DFT results

| crystal | symmetry | functional | B_0 [GPa] |
|---|---|---|---|
| Mg13Mn | C2/m | r²SCAN | 40 |
| GaSrBaGeN | P2_1/m | r2SCAN+rVV10 | 49 |
| ordered In0.2Ga0.8P0.6Sb0.4 | R3m | SevenNet-l3i5 (machine-learned potential) | 55 |
| Al4TaSc | F-43m | r²SCAN | 127 |